Calculated properties

Sc4RhAu2Ga (space group R-3m) by SG4 => unit cell volume (hexagonal axes, 24 atoms) 436.5 Å³
HfTi3N2 (space group Imma) by DFT (r2SCAN) => conventional cell volume 313.7 Å³, number of formula units Z 4
YTaNi2Sn2 (space group R3m) by DFT (r2SCAN) => unit cell volume (hexagonal axes) 349.7 Å³, number of atoms in the cell 18, volume per atom 19.43 Å³
Sc2Ti2N3 (space group R-3m) by DFT (LDA) => cell volume (hexagonal axes) 236.5 Å³, number of atoms in the cell 21, volume per atom 11.26 Å³
CsCl (space group Pm-3m) by DFT (LDA) => unit cell volume 62.81 Å³, number of atoms in the cell 2
RbTlPu2Cl8 (space group P2/m) by r²SCAN+rVV10 => unit cell volume (12 atoms) 397.7 Å³, volume per atom 33.14 Å³
Nb2VFe9 (space group P6_3mc) by DFT (PBE) => unit cell volume 301.0 Å³, number of atoms in the cell 24
InGaS3 (space group Ama2) by HSE06+D3 => cell volume V 447.4 Å³, number of atoms in the cell 20
BiAl(BO3)2 (space group R-3c) by DFT (r2SCAN) => volume of the conventional unit cell (hexagonal axes, Z = 6) 612.6 Å³
wurtzite GaAs (space group P6_3mc) by DFT (PBE) => unit cell volume (Z = 2) 94.88 Å³
ScB3C3 (space group P6_3/mcm) by r²SCAN+rVV10 => unit cell volume (Z = 2) 143.2 Å³
Sc2Ti3O9 (space group C2/c) by DFT (r2SCAN) => conventional cell volume (56 atoms) 611.0 Å³
Cs4AuCl3 (space group Pm-3m) by DFT (r2SCAN) => unit cell volume (Z = 1) 352.6 Å³, volume per atom 44.08 Å³
NaNGeO (space group R3m) by DFT (PBE) => volume of the conventional unit cell (hexagonal axes) 225.5 Å³, number of atoms in the cell 12
A-type Lu2O3 by PET-MAD-S 1.6 (machine-learned potential) => unit cell volume (Z = 1) 63.21 Å³, volume per atom 12.64 Å³
PtGeSi (space group Imm2) by DFT (PBEsol) => unit cell volume (6 atoms) 95.07 Å³